Task: estimate the GGA-PBE result for SrPt2Ge2 (space group #139).
Answer: magnetic moment 0.00 μB per formula unit